Task: estimate the r2SCAN+rVV10 result for Gd2Sn2O7(110) [Fd-3m] covered by LaCuO3(11-20) [R-3c].
Answer: shortest film–substrate distance 2.02 angstrom and interface dipole (ID) 0.30 eV

Task: estimate the r2SCAN+rVV10 result for InGaN2(010) [Pmc2_1] [wurtzite (10-10)] covered by Cu3Au(100) [Pm-3m].
Answer: shortest film–substrate distance 1.94 angstrom and interface dipole (ID) 0.07 eV

Q: What does r2SCAN+rVV10 give for Fm-3m YSb(100) on Fm-3m KCl(100)?
A: The shortest film–substrate distance is 3.04 angstrom and the interface dipole (ID) is 2.41 eV.

Task: estimate the r2SCAN+rVV10 result for Pm-3m ScPt3(110) on Ia-3 Gd2O3(110).
Answer: shortest film–substrate distance 2.00 angstrom and interface dipole (ID) 1.83 eV

Task: estimate the r2SCAN+rVV10 result for FeP2(101) [Pnnm] covered by ErAs(100) [Fm-3m].
Answer: shortest film–substrate distance 2.44 angstrom and interface dipole (ID) -0.592 eV

Task: estimate the r2SCAN+rVV10 result for I4/mmm In(110) on I41md TaAs(001).
Answer: shortest film–substrate distance 3.01 angstrom and junction contact potential -0.166 eV

Q: What does r2SCAN+rVV10 give for TiCoSb(100) [F-43m] covered by NbRh3(100) [Pm-3m]?
A: The shortest film–substrate distance is 2.42 angstrom and the interface dipole (ID) is 0.73 eV.

Task: estimate the r2SCAN+rVV10 result for CuBS2(110) [I-42d] covered by TaN(10-10) [P-6m2].
Answer: shortest film–substrate distance 1.48 angstrom and interface dipole (ID) 0.20 eV

Q: What does r2SCAN+rVV10 give for GaP(100) [F-43m] covered by ErAs(100) [Fm-3m]?
A: The shortest film–substrate distance is 2.46 angstrom and the interface dipole (ID) is -0.54 eV.

Task: estimate the r2SCAN+rVV10 result for KCl(100) [Fm-3m] covered by Pt(111) [Fm-3m], lattice match 2.
Answer: shortest film–substrate distance 2.46 angstrom and interface dipole (ID) 1.75 eV

Q: What does r2SCAN+rVV10 give for SrBiO3(010) [P2_1/c] covered by TaN(10-10) [P-6m2]?
A: The shortest film–substrate distance is 1.80 angstrom and the interface dipole (ID) is 1.40 eV.

Q: What does r2SCAN+rVV10 give for Fd-3m SrPd2(110) on F-43m ScPtSb(110)?
A: The shortest film–substrate distance is 2.53 angstrom and the interface dipole (ID) is -0.31 eV.